Computed values

Calculations on Na3LiPb2O6 (No. 12) with DFT-r2SCAN yield a Na RMS displacement per axis at 0 K of 0.063 angstrom, a Li RMS displacement per axis at 0 K of 0.104 angstrom, a Pb RMS displacement per axis at 0 K of 0.029 angstrom and an O RMS displacement per axis at 0 K of 0.059 angstrom.
Calculations on Ni10Pt6SiTe31 (No. 156) with DFT-r2SCAN yield a G-modulus of 22 GPa and a Young's modulus (Y) of 57 GPa.
Calculations on spinel ZnGa2O4 (No. 227) (spin-restricted) with DFT-r2SCAN yield a V/N of 10.3 Å^3/atom.
With r2SCAN+D3(BJ)+SOC, we obtain for a sheet of HgTeCl (P-1) (2 layers) a surface ionization potential of 5.55 eV.